{"formula": "rhombohedral Rb3LaCl6", "sg": "No. 148", "xc": "r2SCAN+rVV10", "field gradient Vzz (La) [×10²¹ V/m²]": -1.64, "field gradient's asymmetry (La)": 0.00, "quadrupole coupling size (La) [MHz]": 8.19, "highest NQR line (La) [MHz]": 1.76, "field gradient Vzz (Cl) [×10²¹ V/m²]": 1.64, "field gradient's asymmetry (Cl)": 0.39}
{"formula": "hexagonal TiRh3Ge2", "sg": "No. 194", "xc": "r2SCAN meta-GGA", "field gradient Vzz (Ti) [×10²¹ V/m²]": -3.01, "field gradient's asymmetry (Ti)": 0.00, "quadrupole coupling size (Ti) [MHz]": 18.0, "highest NQR line (Ti) [MHz]": 3.85, "field gradient Vzz (Ge) [×10²¹ V/m²]": 9.74, "field gradient's asymmetry (Ge)": 0.00}
{"formula": "monoclinic ZnFe2F6", "sg": "No. 14", "xc": "r2SCAN+U", "field gradient Vzz (Zn) [×10²¹ V/m²]": 2.77, "field gradient's asymmetry (Zn)": 0.73, "quadrupole coupling size (Zn) [MHz]": 8.17, "highest NQR line (Zn) [MHz]": 2.26, "field gradient Vzz (Fe) [×10²¹ V/m²]": 18.8, "field gradient's asymmetry (Fe)": 0.20}
{"formula": "tetragonal Y2Rh3CuSi4", "sg": "No. 115", "xc": "r2SCAN meta-GGA", "field gradient Vzz (Y) [×10²¹ V/m²]": 4.09, "field gradient's asymmetry (Y)": 0.36, "field gradient Vzz (Cu) [×10²¹ V/m²]": 1.86, "field gradient's asymmetry (Cu)": 0.00, "quadrupole coupling size (Cu) [MHz]": 9.90, "highest NQR line (Cu) [MHz]": 4.95}
{"formula": "monoclinic C3H5LiO2", "sg": "No. 14", "xc": "r2SCAN+rVV10", "field gradient Vzz (Li) [×10²¹ V/m²]": 0.086, "field gradient's asymmetry (Li)": 0.45, "quadrupole coupling size (Li) [MHz]": 0.083, "highest NQR line (Li) [MHz]": 0.043}
{"formula": "ScFeGa5", "sg": "P4/mmm", "xc": "r2SCAN meta-GGA", "field gradient Vzz (Sc) [×10²¹ V/m²]": -0.90, "field gradient's asymmetry (Sc)": 0.00, "quadrupole coupling size (Sc) [MHz]": 4.78, "highest NQR line (Sc) [MHz]": 1.02, "field gradient Vzz (Fe) [×10²¹ V/m²]": 1.96, "field gradient's asymmetry (Fe)": 0.00}
{"formula": "hexagonal RuRh", "sg": "No. 187", "xc": "r2SCAN meta-GGA", "field gradient Vzz (Ru) [×10²¹ V/m²]": 2.47, "field gradient's asymmetry (Ru)": 0.00, "quadrupole coupling size (Ru) [MHz]": 27.4, "highest NQR line (Ru) [MHz]": 8.23, "field gradient Vzz (Rh) [×10²¹ V/m²]": 0.50, "field gradient's asymmetry (Rh)": 0.00}
{"formula": "tetragonal Ba2AuIn3Sn4", "sg": "No. 115", "xc": "r2SCAN meta-GGA", "field gradient Vzz (Ba) [×10²¹ V/m²]": -1.81, "field gradient's asymmetry (Ba)": 0.55, "quadrupole coupling size (Ba) [MHz]": 10.3, "highest NQR line (Ba) [MHz]": 5.41}
{"formula": "monoclinic Sc2Ru3Al2", "sg": "No. 12", "xc": "r2SCAN meta-GGA", "field gradient Vzz (Sc) [×10²¹ V/m²]": 2.57, "field gradient's asymmetry (Sc)": 0.53, "quadrupole coupling size (Sc) [MHz]": 13.7, "highest NQR line (Sc) [MHz]": 2.84, "field gradient Vzz (Al) [×10²¹ V/m²]": -1.21, "field gradient's asymmetry (Al)": 0.24}
{"formula": "trigonal CeMg2P2", "sg": "No. 164", "xc": "r2SCAN meta-GGA", "field gradient Vzz (Mg) [×10²¹ V/m²]": 0.05, "field gradient's asymmetry (Mg)": 0.24, "quadrupole coupling size (Mg) [MHz]": 0.224, "highest NQR line (Mg) [MHz]": 0.067, "field gradient Vzz (P) [×10²¹ V/m²]": -0.09, "field gradient's asymmetry (P)": 0.00}
{"formula": "monoclinic Rb2CuV2O4(PO4)2", "sg": "No. 14", "xc": "r2SCAN+U", "field gradient Vzz (Rb) [×10²¹ V/m²]": -4.10, "field gradient's asymmetry (Rb)": 0.81, "quadrupole coupling size (Rb) [MHz]": 13.2, "highest NQR line (Rb) [MHz]": 7.30, "field gradient Vzz (Cu) [×10²¹ V/m²]": -11.2, "field gradient's asymmetry (Cu)": 0.21}
{"formula": "hexagonal Zr4AuGaC2", "sg": "No. 187", "xc": "r2SCAN meta-GGA", "field gradient Vzz (Ga) [×10²¹ V/m²]": -17.5, "field gradient's asymmetry (Ga)": 0.00, "quadrupole coupling size (Ga) [MHz]": 72.2, "highest NQR line (Ga) [MHz]": 36.1, "field gradient's asymmetry (C)": 0.00}
{"formula": "BaNiZnGa2", "sg": "P4/mmm", "xc": "r2SCAN meta-GGA", "field gradient Vzz (Ga) [×10²¹ V/m²]": -14.3, "field gradient's asymmetry (Ga)": 0.02, "quadrupole coupling size (Ga) [MHz]": 59.2, "highest NQR line (Ga) [MHz]": 29.6}
{"formula": "orthorhombic YSc2Ag", "sg": "No. 62", "xc": "r2SCAN meta-GGA", "field gradient Vzz (Ag) [×10²¹ V/m²]": 9.85, "field gradient's asymmetry (Ag)": 0.55}
{"formula": "monoclinic CaPdZn", "sg": "No. 12", "xc": "r2SCAN meta-GGA", "field gradient Vzz (Ca) [×10²¹ V/m²]": 0.54, "field gradient's asymmetry (Ca)": 0.97, "quadrupole coupling size (Ca) [MHz]": 0.534, "highest NQR line (Ca) [MHz]": 0.103, "field gradient Vzz (Pd) [×10²¹ V/m²]": -6.16, "field gradient's asymmetry (Pd)": 0.79}
{"formula": "monoclinic LaYCrN4", "sg": "No. 11", "xc": "r2SCAN meta-GGA", "field gradient Vzz (Cr) [×10²¹ V/m²]": 2.33, "field gradient's asymmetry (Cr)": 0.47, "quadrupole coupling size (Cr) [MHz]": 8.45, "highest NQR line (Cr) [MHz]": 4.38}
{"formula": "triclinic KLiAg2Cl6", "sg": "No. 1", "xc": "r2SCAN+rVV10", "field gradient Vzz (K) [×10²¹ V/m²]": -0.82, "field gradient's asymmetry (K)": 0.84, "quadrupole coupling size (K) [MHz]": 1.19, "highest NQR line (K) [MHz]": 0.662, "field gradient Vzz (Li) [×10²¹ V/m²]": -0.07, "field gradient's asymmetry (Li)": 0.37}
{"formula": "orthorhombic TiTa6Nb5", "sg": "No. 71", "xc": "r2SCAN meta-GGA", "field gradient Vzz (Ti) [×10²¹ V/m²]": -0.68, "field gradient's asymmetry (Ti)": 0.53, "quadrupole coupling size (Ti) [MHz]": 4.04, "highest NQR line (Ti) [MHz]": 0.841}
{"formula": "orthorhombic La2SnO2S3", "sg": "No. 62", "xc": "r2SCAN meta-GGA", "field gradient Vzz (La) [×10²¹ V/m²]": 10.9, "field gradient's asymmetry (La)": 0.06, "quadrupole coupling size (La) [MHz]": 54.4, "highest NQR line (La) [MHz]": 11.6, "field gradient Vzz (Sn) [×10²¹ V/m²]": -17.2, "field gradient's asymmetry (Sn)": 0.40}
{"formula": "Pd5AuIn3", "sg": "P63/mcm", "xc": "r2SCAN meta-GGA", "field gradient Vzz (In) [×10²¹ V/m²]": 9.80, "field gradient's asymmetry (In)": 0.63, "quadrupole coupling size (In) [MHz]": 183, "highest NQR line (In) [MHz]": 29.5}
{"formula": "tetragonal LaAgTiO4", "sg": "No. 129", "xc": "r2SCAN meta-GGA", "field gradient Vzz (Ag) [×10²¹ V/m²]": -1.59, "field gradient's asymmetry (Ag)": 0.00, "field gradient Vzz (La) [×10²¹ V/m²]": -13.0, "field gradient's asymmetry (La)": 0.00, "quadrupole coupling size (La) [MHz]": 64.6, "highest NQR line (La) [MHz]": 13.9}
{"formula": "monoclinic Hf2TiNi3PdAs4", "sg": "No. 6", "xc": "r2SCAN meta-GGA", "field gradient Vzz (Ti) [×10²¹ V/m²]": -1.20, "field gradient's asymmetry (Ti)": 0.82, "quadrupole coupling size (Ti) [MHz]": 7.17, "highest NQR line (Ti) [MHz]": 1.42}
{"formula": "trigonal Hf2NiCu3In2", "sg": "No. 156", "xc": "r2SCAN meta-GGA", "field gradient Vzz (Ni) [×10²¹ V/m²]": -0.09, "field gradient's asymmetry (Ni)": 0.00, "quadrupole coupling size (Ni) [MHz]": 0.345, "highest NQR line (Ni) [MHz]": 0.173}
{"formula": "monoclinic La3Y2Ir2", "sg": "No. 12", "xc": "r2SCAN meta-GGA", "field gradient Vzz (Y) [×10²¹ V/m²]": 7.63, "field gradient's asymmetry (Y)": 0.72}